According to r²SCAN, ZrZn4 intermetallic [Imma, #74] has a Zr 4d orbital occupancy per atom of 4.0, an occupied Zr 4d band center relative to the Fermi level of -1.74 eV, a Zn 3d orbital occupancy per atom of 10 and an occupied Zn 3d band center relative to the Fermi level of -7.35 eV.